Cl3 La2 N1 (space group Ibam, no. 72), n-type carriers
functional: r2SCAN + SOC
Seebeck coefficient at 300 K (doping 1e+18 per cm³): -601 μV/K
Seebeck coefficient at 300 K (doping 1e+19 per cm³): -404 μV/K
Seebeck coefficient at 300 K (doping 1e+20 per cm³): -223 μV/K
Seebeck coefficient at 300 K (doping 1e+21 per cm³): -95 μV/K

Ga1 N2 Si1 V4 (space group P$\bar{6}$m2, no. 187)
functional: r2SCAN
mean Bader basin volume (V): 9.4 Å³
mean Bader basin volume (Ga): 17.4 Å³
mean Bader basin volume (Si): 16.9 Å³
mean Bader basin volume (N): 9.7 Å³

Cs6Au4H (space group P4/mnc)
functional: r2SCAN
states at the Fermi level per eV per atom of its element (Au 5d): 0.011
states at the Fermi level per eV per atom of its element (H 1s): 0.075

Ba2CuMgMn2F14 (space group P-1)
functional: r2SCAN+U
field gradient Vzz (Mg): -0.86 ×10²¹ V/m²
field gradient's asymmetry (Mg): 0.82
quadrupole coupling size (Mg): 4.15 MHz
highest NQR line (Mg): 1.13 MHz

In2 Yb1 (space group P6$_{3}$/mmc, no. 194)
functional: r2SCAN
electrons per atom (filled shells, In 5p): 2.1
band centre from the Fermi level (filled shells, In 5p): -2.86 eV

CsCl-type MnNi
functional: r2SCAN
net magnetic moment: 2.40 μB/atom

aluminum titanium lanthanum oxide glass (Ti/(Al+Ti+La) = 0.29, La/(Al+Ti+La) = 0.2)
functional: r2SCAN+rVV10
remark: a learned potential made the glass
density: 4.230 g/cm³
Young's modulus: 117.680 GPa
mean coordination of the cations: 5.496
mean bond length: 2.059 Å
formation energy: -3.390 eV/atom

P6$_{3}$/mmc Li$_{3}$P(0001) covered by Fm$\bar{3}$m Cu(111)
functional: r2SCAN+rVV10 with HSE06 band edges
remark: this method failed a lab check: a barrier's change between two metals on one substrate
electron barrier: 0.105 eV
hole barrier: 1.18 eV

Au1 Rh3 Ta4 (space group I4/mmm, no. 139)
functional: r2SCAN
calculated band gap: 0.00 eV

Ga5 La4 Pd2 (space group P2/m, no. 10)
functional: r2SCAN
resistivity times mean free path along worst axis: 31.3 ×10⁻¹⁶ Ω m²

Cs1 I6 Na2 Rb3 (space group C2/m, no. 12)
functional: r2SCAN+rVV10
quadrupole coupling size (Na): 0.513 MHz
highest NQR line (Na): 0.281 MHz

InAlN2 (space group I-42d), at 600 K
functional: r2SCAN
cubic forces at classical thermal displacements percent of harmonic: 20
four phonon percent of heat carrying phonons scattering: 6
tunnelling percent of conductivity: 1

Ba8Mn8O21 (space group Pm)
functional: r2SCAN+U shifted to the HSE06 gap
refractive index at 589 nm (at 28° from c): 2.30
refractive index at 589 nm (at 28° from a): 2.33
refractive index at 589 nm (along b): 2.40

Cd3 Ge1 I8 (space group R$\bar{3}$m, no. 166)
functional: vdW-DF-cx
lowest optical phonon at the zone centre (negative if imaginary): 36.94 cm⁻¹

Au1 In1 La3 Mg2 Pt2 (space group Amm2, no. 38)
functional: r2SCAN
elastic constant (C44): 26.7 GPa
elastic constant (C55): 33.7 GPa
elastic constant (C66): 38.5 GPa

Bi1 O4 U3 (space group P4/mmm, no. 123)
functional: r2SCAN+U
electrons per atom (filled shells, Bi 6s): 1.6
band centre from the Fermi level (filled shells, Bi 6s): -10.68 eV
electrons per atom (filled shells, Bi 6p): 3.5
band centre from the Fermi level (filled shells, Bi 6p): -2.12 eV
electrons per atom (filled shells, U 6d): 1.6
band centre from the Fermi level (filled shells, U 6d): -5.11 eV

S3 Se1 Sn6 Te2 (space group Cm, no. 8)
functional: PBEsol
bulk modulus: 47 GPa

ordered Sn$_{0.25}$Si$_{0.75}$ (space group P$\bar{6}$m2, no. 187), +0.5% uniaxial strain along [0001]
functional: r2SCAN
lowest optical phonon at the zone centre (negative if imaginary): 53.07 cm⁻¹
mean lattice thermal conductivity at 300 K: 44.60 W/(m K)
lattice thermal conductivity across the c axis at 300 K: 54.24 W/(m K)
lattice thermal conductivity along the c axis at 300 K: 25.32 W/(m K)
mean lattice thermal conductivity at 300 K with a single isotope of each element: 49.86 W/(m K)

N3 Os1 Rb4 (space group P$\bar{1}$, no. 2)
functional: r2SCAN+rVV10
volume: 24.5 Å³/atom

C3 Sc4 (space group I$\bar{4}$3d, no. 220), Al atom occupying a C lattice site, in the growth that favours it most
functional: r2SCAN with HSE06 band edges
formation energy with Fermi level at valence band top (charge +2): 4.81 eV
formation energy with Fermi level at valence band top (charge 0): 4.55 eV
formation energy with Fermi level at valence band top (charge -1): 4.67 eV

In1 Pt3 Sr3 (space group C2/m, no. 12)
functional: r2SCAN
field gradient Vzz (In): 4.27 ×10²¹ V/m²
field gradient's asymmetry (In): 0.36
quadrupole coupling size (In): 79.7 MHz
highest NQR line (In): 13.1 MHz

B2 La1 O1 Rh2 (space group I4/mmm, no. 139), +4.5% shear strain between [110] and [001]
functional: PBEsol+DMFT
largest lasting moment of a d shell in the paramagnet: 0.000 μB
largest instantaneous moment of a d shell: 1.242 μB
mass enhancement of the quasiparticles: 1.025

Br12 Ni1 Sc7 (space group R$\bar{3}$, no. 148)
functional: HSE06
sizes of the largest moments within atomic spheres (Sc): 0.59 μB

Au2 Cd1 Pb1 S3 Te1 (space group Cm, no. 8)
functional: LDA
remark: doubtful: the cell's symmetry or starting geometry may have kept it from a lower structure
density of states within about 0.2 eV of the Fermi level: 0.484 states/eV per atom